Calculated properties

## CdZnSe2 (space group R3m)
r2SCAN results
unit cell volume (hexagonal axes): 308.7 Å³
number of atoms in the cell: 12
volume per atom: 25.72 Å³

## LaBiFe2O6 (space group R32)
r2SCAN results
unit cell volume (hexagonal axes, 30 atoms): 363.5 Å³
volume per atom: 12.12 Å³

## TaNi3 (space group Pmmn, no. 59)
r2SCAN results
unit cell volume: 95.92 Å³
number of atoms in the cell: 8

## GdRu2SiC (space group Cmcm, no. 63)
r2SCAN results
unit cell volume (Z = 4): 302.4 Å³

## BiScCl6 (space group P-6, no. 174)
r2SCAN+rVV10 results
unit cell volume: 209.6 Å³
number of formula units Z: 1
volume per atom: 26.20 Å³

## Ti6NbWFe4 (space group I4/mmm, no. 139)
PET-OMat-S (machine-learned potential) results
unit cell volume (Z = 2): 342.4 Å³

## ReW2O9 (space group P-3m1, no. 164)
PET-OMat-S (machine-learned potential) results
unit cell volume (Z = 1): 169.9 Å³

## BaIr2In5 (space group Immm, no. 71)
PET-MAD-S 1.6 (machine-learned potential) results
unit cell volume (Z = 2): 389.3 Å³
volume per atom: 24.33 Å³

## rock-salt PbTe
PBE results
unit cell volume: 285.1 Å³
number of formula units Z: 4

## RuRh (space group R-3m, no. 166)
MACE-MPA-0 (machine-learned potential) results
unit cell volume (hexagonal axes, Z = 3): 84.40 Å³

## InBS3 (space group R-3, no. 148)
r2SCAN+rVV10 results
unit cell volume (hexagonal axes): 596.4 Å³
number of atoms in the cell: 30
volume per atom: 19.88 Å³

## Mn3HgSTe3 (space group P3m1, no. 156)
PET-OMat-S (machine-learned potential) results
unit cell volume (Z = 1): 244.9 Å³
volume per atom: 30.62 Å³

## Zr3Se5 (space group P3m1, no. 156)
r2SCAN+rVV10 results
unit cell volume: 1537 Å³
number of formula units Z: 8

## Ga4NP2As (space group Cm)
GFN1-xTB (tight binding) results
unit cell volume (16 atoms): 323.9 Å³
volume per atom: 20.25 Å³

## LiCaPb (space group P-6m2)
r2SCAN results
unit cell volume: 77.91 Å³
number of atoms in the cell: 3
volume per atom: 25.97 Å³

## Ti8Al4CO3 (space group P-3m1, no. 164)
r2SCAN results
unit cell volume (Z = 1): 209.4 Å³

## Ir3InAl2 (space group P4/mmm, no. 123)
r2SCAN results
unit cell volume: 87.37 Å³
number of formula units Z: 1

## HfRe2 (space group P63/mmc)
PET-MAD-S 1.6 (machine-learned potential) results
unit cell volume (12 atoms): 203.5 Å³
volume per atom: 16.96 Å³

## zinc-blende CdSe (space group F-43m)
r2SCAN+rVV10 results
unit cell volume: 228.7 Å³
number of formula units Z: 4

## HfNb (space group Cmmm, no. 65)
PET-OMAD-S (machine-learned potential) results
unit cell volume: 76.91 Å³
number of atoms in the cell: 4

## In2GaN3 (space group P-3m1)
PET-MAD-S 1.6 (machine-learned potential) results
unit cell volume: 69.15 Å³
number of atoms in the cell: 6

## NbSBr2 (space group C2, no. 5)
rev-vdW-DF2 results
unit cell volume: 417.9 Å³
number of formula units Z: 4

## CrRu3 (space group Pmmn, no. 59)
MACE-MPA-0 (machine-learned potential) results
unit cell volume (8 atoms): 108.0 Å³

## Cs2AgAs (space group Cmcm)
HSE06 results
unit cell volume (Z = 4): 604.1 Å³
volume per atom: 37.76 Å³

## La2PtCuGe2 (space group P-6m2, no. 187)
HSE06 results
unit cell volume (Z = 1): 136.6 Å³

## ZrV3P2 (space group I4mm)
PBEsol results
unit cell volume: 166.2 Å³
number of formula units Z: 2
volume per atom: 13.85 Å³

## GeAs4Te7 (space group P-3m1, no. 164)
r2SCAN+rVV10 results
unit cell volume: 333.5 Å³
number of atoms in the cell: 12

## TaNbCN (space group P4/mmm, no. 123)
PBEsol results
unit cell volume (4 atoms): 42.91 Å³

## HfPt6Ag (space group R3m)
r2SCAN results
unit cell volume (hexagonal axes): 1527 Å³
number of formula units Z: 12

## Pd2AuAg (space group C2/m, no. 12)
EAM (force field) results
unit cell volume: 125.9 Å³
number of atoms in the cell: 8

## Bi2SnO4 (space group I4/mmm)
optB86b-vdW results
unit cell volume (14 atoms): 253.0 Å³
volume per atom: 18.07 Å³

## SrCa3Sn2O8 (space group Amm2)
PBEsol results
unit cell volume: 391.7 Å³
number of formula units Z: 2